When the (001) surface of Nb4CuSi (space group P4/mcc) (ending in CuSi over 4 Nb) is calculated with DFT-r2SCAN, the work function is 4.5 eV.

When the (110) CaLaYAg surface (space group P4mm, no. 99) (10.2 Å film) is calculated with r2SCAN+D3(BJ)-ATM, the work function is 2.9 eV.

When the (111) A15 V3Co surface (terminated by 3 V over Co) is calculated with DFT-r2SCAN, the work function is 3.8 eV.

When the (0001) surface of YSc2Mg6 (space group P6/mmm) (ending in 6 Mg over YSc2) is calculated with DFT-r2SCAN, the work function is 3.8 eV.

We ran DFT-r2SCAN on the (100) Sc6MgIn surface (space group P4/mmm, no. 123) (terminated by 4 Sc over Sc2MgIn) and found that its work function is 3.4 eV.

We ran DFT (LDA) on Au incorporated on the Pd sublattice (Au_{Pd}) in a sheet of PdGeS3 (1 in 4) (remark: doubtful) and found that its work function is 5.2 eV.

We ran DFT-r2SCAN on the (10-1) MgPt2Si2 surface (space group P21/m, no. 11) and found that its work function is 4.2 eV.

When the (100) surface of Zr4Ir2N (space group Fd-3m) (ending in Zr over 2 Ir) is calculated with DFT-r2SCAN, the work function is 3.4 eV.

We ran DFT-PBEsol on the (100) Mg6RhAg surface (space group I4/mmm, no. 139) (9.1 Å film) and found that its work function is 3.9 eV.

We ran DFT-r2SCAN on the (213) surface of TiNbRh2 (space group I4/mmm) and found that its work function is 4.0 eV.

We ran DFT-r2SCAN on the (110) Ca4Fe9O17 surface (space group C2, no. 5) (terminated by O over Ca, FeO, Ca, O and O) and found that its work function is 2.9 eV.

We ran DFT (LDA) on the (111) Sc2Ni6B surface (space group Fm-3m, no. 225) (4.3 Å film) and found that its work function is 4.4 eV.

We ran DFT-r2SCAN on the (10-11) CrN2 surface (space group P63/mmc, no. 194) (no spin) and found that its work function is 4.4 eV.

When a (100)-oriented film of CaScTaIr2 (about 9 Å thick, with Ru for the outermost Ir) is calculated with DFT-PBEsol, the work function is 3.6 eV.

We ran DFT-r2SCAN on the (112) surface of LaNi2In2 (space group P4/nmm) (no spin) and found that its work function is 3.9 eV.

When the (100) surface of Y2Ni3RhGa4 (space group P-4m2) (ending in YNiRhGa2 over YNi2Ga2) is calculated with DFT-r2SCAN, the work function is 4.2 eV.